{"formula": "tetragonal Y2AgCd", "sg": "P4/mmm, tetragonal", "xc": "BLYP", "cell volume V [Å³]": 103.5, "number of atoms in the cell": 4, "volume per atom [Å³]": 25.88}
{"formula": "ilmenite-type lithium metaniobate", "xc": "SevenNet-0+D3(BJ) (machine-learned potential)", "cell volume V (hexagonal axes, Z = 6) [Å³]": 336.7}